DFT results

compound  symmetry  system  theory  remark  result
F3 O1 V1  P21/c, monoclinic  H interstitial defect  r2SCAN+rVV10 with HSE06 band edges  -  E_ZPL (hole capture, initial charge 0) 3.61 eV; lattice relaxation energy for hole capture by the 0 charge state 0.57 eV; mean phonon energy ħω for hole capture at q = 0 75 meV; lower bound on the HR factor for hole capture at charge 0 7.6; classical hole capture barrier (q = 0) 4.08 eV; peak emission energy Eem for hole capture at charge 0 (if radiative) 3.05 eV
wolframite-type ScTaO4  P2/c  Ti on Ta's site  r2SCAN with HSE06 band edges  further charges may be stable  0–0 transition energy for electron capture starting from charge state 0 4.68 eV; Franck–Condon shift for electron capture at charge 0 1.24 eV; mean energy of the phonons coupled to electron capture by a center of charge 0 56 meV; lower limit on the Huang–Rhys factor for electron capture by a center of charge 0 22.1; classical NMP barrier (e⁻ capture, initial charge state 0) 2.39 eV; PL peak position for radiative electron capture by the 0 charge state 3.44 eV
Cs3 Dy1 S6 Tb2  C2/m, monoclinic  S monovacancy, site 4i at 0.23 0 0.68  r2SCAN+rVV10 with HSE06 band edges  further charges may be stable  E_ZPL (hole capture, initial charge +1) 1.89 eV; lattice relaxation energy for hole capture by the +1 charge state 0.68 eV; mean phonon energy ħω for hole capture at q = +1 21 meV; lower bound on the HR factor for hole capture at charge +1 33.1; classical hole capture barrier (q = +1) 0.54 eV; peak emission energy Eem for hole capture at charge +1 (if radiative) 1.21 eV
2H-SnS2  P-3m1  Fe on Sn's site  r2SCAN+rVV10 with HSE06 band edges  further charges may be stable  E_ZPL (hole capture, initial charge -1) 1.34 eV; lattice relaxation energy for hole capture by the -1 charge state 0.22 eV; peak emission energy Eem for hole capture at charge -1 (if radiative) 1.12 eV; emission FWHM at 300 K for hole capture in charge state -1 0.25 eV